At the DFT (r2SCAN) level, Cr3Te4 in C2/m shows a unit cell volume of 350.8 Å³ and a number of formula units Z of 2. According to rev-vdW-DF2, Te3As4 in C2/m has a volume of the conventional unit cell of 362.8 Å³ and a number of formula units Z of 2. At the optPBE-vdW level, Ba3IrO6 in C2/m (remark: not the ground state) shows a cell volume (20 atoms) of 345.2 Å³ and a volume per atom of 17.26 Å³. According to optB88-vdW, PdPtIn2 in P4/mmm has a cell volume of 73.65 Å³, a number of atoms in the cell of 4 and a volume per atom of 18.41 Å³. At the DFT (PBE) level, AlIn3N2P2 in Cm shows a unit cell volume of 612.2 Å³ and a number of atoms in the cell of 32. According to DFT (r2SCAN), Ca2PBr in R-3m has a cell volume (hexagonal axes) of 326.4 Å³ and a number of formula units Z of 3. At the SevenNet-l3i5 (machine-learned potential) level, zinc-blende ZnSe in F-43m shows a unit-cell volume of 189.1 Å³ and a number of formula units Z of 4. At the DFT (r2SCAN) level, Ta3NbC3P2 in P2/m shows a unit cell volume (18 atoms) of 233.1 Å³.